Simulation summary

compound, space group, theory, remark, result
RaCd2As2, "I4/mmm, #139", r2SCAN+rVV10, -, total magnetic moment per formula unit 0.00 μB
GdPd2In, "Immm, #71", DFT (PBEsol), another spin order may be lower, magnetic moment per formula unit 7.20 μB
BaMnWO6, "P312, #149", DFT (PBEsol), -, net magnetic moment 3.00 μB per formula unit
RbGeBO4, "P31c, #159", DFT (PBE), -, total magnetic moment 0.00 μB per formula unit
Cu2MoO4, "I41/amd, #141", HSE06 hybrid DFT, -, total spin moment 0.00 μB/formula unit
NaPb3PmO5, "Pmna, #53", r2SCAN meta-GGA, 4f moments left out, magnetic moment 0.00 μB per formula unit
CoBa2I6, "C2/m, #12", r2SCAN+rVV10, another spin order may be lower, total magnetic moment 3.00 μB per formula unit
zinc-blende GaN, -, r2SCAN+rVV10, -, net magnetic moment 0.00 μB per formula unit
Sc2C, "P63mc, #186", r2SCAN+rVV10, -, total spin moment 0.01 μB per formula unit
Ti5Te, "Cmmm, #65", r2SCAN meta-GGA, -, total magnetic moment per formula unit 0.00 Bohr magnetons
BaMgSiO4, "P63, #173", r2SCAN meta-GGA, -, total spin moment 0.00 μB per formula unit
Pt4CoAl5, "P4/mmm, #123", DFT (PBEsol), -, total magnetic moment per formula unit 0.49 μB
Zr3BiTe, "P21/m, #11", r2SCAN+rVV10, -, total spin moment 0.00 μB per formula unit
Gd8Mg4Ni7, "Amm2, #38", r2SCAN meta-GGA, -, total magnetic moment 0.00 μB/formula unit
NaW2N3, "R3m, #160", r2SCAN meta-GGA, -, net magnetic moment 0.00 μB per formula unit
GeSbAsTe5, "Pnma, #62", r2SCAN+rVV10, -, total magnetic moment 0.00 μB/formula unit